Calculated properties

crystal  space group  system  method  offset of the empty surface band minimum below the bulk CBM [eV]  directionally averaged tensile surface stress [N/m]
MgTi2O2(PO4)2  P21/c, #14  (001) surface, Ti termination above 2 O  r2SCAN meta-GGA  0.45  0.2
rock-salt MnO  Fm-3m  (100) surface, ending in MnO over MnO  r2SCAN+U  0.16  3.5